Formula; Space group; Theory; Unit-cell volume (36 atoms) [Å³]
YTi3N5; Cmcm; r2SCAN meta-GGA; 384.5